{"formula": "AlCdIO6", "sg": "P-31c, #163", "xc": "DFT (r2SCAN)", "√⟨u_c²⟩ of O at 298 K [Å]": 0.083, "√⟨u_⊥c²⟩ of O at 298 K [Å]": 0.075}
{"formula": "Ag2CuSb", "sg": "P4/mmm", "xc": "DFT (r2SCAN)", "average Bader charge of Ag [e]": -0.03, "average Bader charge of Cu [e]": 0.13, "average Bader charge of Sb [e]": -0.07}
{"formula": "CrMnN4Sr2", "sg": "Pmmn, #59", "xc": "DFT (r2SCAN)", "magnetic moment per atom [μ_B/atom]": 0.00}
{"formula": "KNa2P", "sg": "Pmmn, #59", "xc": "PET-OMat-S (machine-learned potential)", "formation enthalpy [eV atom⁻¹]": -0.30}
{"formula": "CeCsHgS3", "sg": "Cmcm, #63", "xc": "r2SCAN+rVV10", "distance between the nearest mercury and sulfur atoms [Å]": 2.47, "distance between the nearest cerium and sulfur atoms [Å]": 2.87, "distance between the nearest cesium and sulfur atoms [Å]": 3.49}
{"formula": "C13H10BrN3O2", "sg": "P-1, #2", "xc": "r2SCAN+rVV10", "hole mass mh at 18° off the b-axis [m₀]": 4.0, "hole effective mass at 3° from the a axis [m₀]": 12, "hole effective mass at 2° from the normal to the ab plane [m₀]": 27}
{"formula": "Hf2Al3C4", "sg": "P63/mmc", "xc": "DFT (r2SCAN)", "5d-projected local density of states at the Fermi level per eV per hafnium atom": 0.27, "3p-projected local density of states at the Fermi level per eV per aluminum atom": 0.009, "2p-projected local density of states at the Fermi level per eV per carbon atom": 0.053}
{"formula": "CrNi2Ru", "sg": "Pmmn, #59", "xc": "DFT (r2SCAN)", "plasma frequency ωp [eV]": 2.45, "square root of the mean-square Fermi velocity [×10⁵ m/s]": 1.63, "product of electrical resistivity ρ and carrier mean free path λ [×10⁻¹⁶ Ω m²]": 15.3, "ħω_p,min [eV]": 2.16, "maximum plasma frequency [eV]": 2.63, "ρλ along the most favorable axis [×10⁻¹⁶ Ω m²]": 13.6}